Computed values

crystal & symmetry & system & method & formation energy with Fermi level in mid gap [eV] \\
\hline
SrMg$_{2}$Bi$_{2}$ & P$\bar{3}$m1, No. 164 & Bi-site C, in the growth limit that most favours this defect & r2SCAN+rVV10 with HSE06 band edges & 2.37 \\